cubic MgZrRhCu (F4̄3m, #216); r²SCAN; ΔEf -0.44 eV per atom